Calculated properties

1. C1 In1 Nb1 V1 (space group P3̄m1): r²SCAN unit cell volume 117.2 Å³, number of formula units Z 2, volume per atom 14.65 Å³